{"compound": "Cl4 Ga1 Se1 Ta1", "space_group": "C2, No. 5", "method": "rVV10", "unit cell volume [Å³]": 375.0, "number of atoms in the cell": 14}